## AtNTh (space group P4/nmm)
r²SCAN shifted to the HSE06 gap + spin-orbit coupling results
no(589 nm): 2.71
refractive index for 589 nm light polarised parallel to the c-axis: 2.54